First-principles data

Within HSE06 + SOC, electrons in AgZnPS4 (I-4) is found to have a maximum power factor per unit relaxation time (PF/τ) at 300 K of 24 ×10¹⁰ W/(m K² s), a maximum power factor per unit relaxation time (PF/τ) at 600 K of 41 ×10¹⁰ W/(m K² s) and a maximum power factor per unit relaxation time (PF/τ) at 900 K of 46 ×10¹⁰ W/(m K² s).
Within HSE06 + SOC, electrons in Cu2B2Se3S (C2) is found to have a maximum power factor per unit relaxation time (PF/τ) at 300 K of 7.2 ×10¹⁰ W/(m K² s), a maximum power factor per unit relaxation time (PF/τ) at 600 K of 24 ×10¹⁰ W/(m K² s) and a maximum power factor per unit relaxation time (PF/τ) at 900 K of 45 ×10¹⁰ W/(m K² s).
Electrons in Ca3Ga2N4 (C2/c) was studied in HSE06 + SOC, where its maximum power factor divided by relaxation time at 600 K with a Seebeck coefficient magnitude of at least 100 μV/K equals 6.2 ×10¹⁰ W/(m K² s) and its maximum power factor divided by relaxation time at 900 K with a Seebeck coefficient magnitude of at least 100 μV/K equals 13 ×10¹⁰ W/(m K² s).
Within HSE06 + SOC, positive charge carriers (holes) in gallium arsenate (GaAsO4) (C2221) (remark: The holes are so heavy that they may hop rather than move in bands, which the calculation assumes) is found to have a maximum power factor per unit relaxation time (PF/τ) at 300 K of 13 ×10¹⁰ W/(m K² s), a maximum power factor per unit relaxation time (PF/τ) at 600 K of 15 ×10¹⁰ W/(m K² s) and a maximum power factor per unit relaxation time (PF/τ) at 900 K of 15 ×10¹⁰ W/(m K² s).
Within r2SCAN + SOC, positive charge carriers (holes) in ceria (CeO2) (Fm-3m) is found to have a maximum power factor per unit relaxation time (PF/τ) at 300 K of 60 ×10¹⁰ W/(m K² s), a maximum power factor per unit relaxation time (PF/τ) at 600 K of 110 ×10¹⁰ W/(m K² s) and a maximum power factor per unit relaxation time (PF/τ) at 900 K of 130 ×10¹⁰ W/(m K² s).
Within HSE06 + SOC, electrons in the conduction band of TiRuRhAl (F-43m) is found to have a maximum power factor per unit relaxation time (PF/τ) at 300 K of 44 ×10¹⁰ W/(m K² s), a maximum power factor per unit relaxation time (PF/τ) at 600 K of 83 ×10¹⁰ W/(m K² s) and a maximum power factor per unit relaxation time (PF/τ) at 900 K of 110 ×10¹⁰ W/(m K² s).
Electrons in the conduction band of alpha-quartz silica was studied in HSE06 + SOC, where its maximum power factor per unit relaxation time (PF/τ) at 300 K equals 3.0 ×10¹⁰ W/(m K² s), its maximum power factor per unit relaxation time (PF/τ) at 600 K equals 8.2 ×10¹⁰ W/(m K² s) and its maximum power factor per unit relaxation time (PF/τ) at 900 K equals 15 ×10¹⁰ W/(m K² s).
Within r2SCAN + SOC, electrons in the conduction band of Mg2ZnP2 (P3m1) is found to have a maximum power factor per unit relaxation time (PF/τ) at 300 K of 15 ×10¹⁰ W/(m K² s), a maximum power factor per unit relaxation time (PF/τ) at 600 K of 48 ×10¹⁰ W/(m K² s) and a maximum power factor per unit relaxation time (PF/τ) at 900 K of 90 ×10¹⁰ W/(m K² s).